First-principles data

Rh4PAs [R-3m] | PBEsol | conventional cell volume (hexagonal axes): 260.9 Å³ | number of formula units Z: 3
InCu2Rh [I-4m2] | vdW-DF2 | conventional cell volume: 129.6 Å³ | number of atoms in the cell: 8
Al3MnBa [Pm-3m] | HSE06 | conventional cell volume (5 atoms): 104.9 Å³
CuOF [Pna21] | r²SCAN+D3(BJ) | conventional cell volume (Z = 16): 517.1 Å³